First-principles data

| Compound | Space group | Functional | Remark | Highest zone-center phonon [cm⁻¹] |
|---|---|---|---|---|
| Cr₂Mg₂O₇ | P1̄ | r2SCAN+U | without LO-TO splitting | 1046 |